DFT results

Task: estimate the HSE result for Na$_{2}$Al$_{2}$SeS$_{3}$ [P1, No. 1].
Answer: unit cell volume 191.1 Å³ and number of atoms in the cell 8

Q: What does GFN1-xTB (tight binding) give for InAl2As3 [I-4m2] (remark: doubtful: it relaxed to a cell whose proportions differ from the given one's by over 8%)?
A: The conventional cell volume (Z = 2) is 275.5 Å³.